Simulation summary

| crystal | space group | method | remark | result |
|---|---|---|---|---|
| LiScMo3O8 | P63mc | r²SCAN+U | - | net magnetic moment 0.00 μB per formula unit |
| tetragonal Cu5Ti3 | P4/mmm, #123 | r2SCAN meta-GGA | another spin order may be lower | net moment per formula unit 1.52 μB |
| trigonal Mo2Zr3TeS9 | P312, #149 | r²SCAN+rVV10 | - | magnetic moment per formula unit 0.00 μB |
| Ba2Mg2WSb2O12 | C2/m | r2SCAN meta-GGA | - | magnetic moment 0.00 μB/formula unit |